α-SnS (Pnma) by HSE -> largest S–ligand distance in the first coordination shell 2.645 angstrom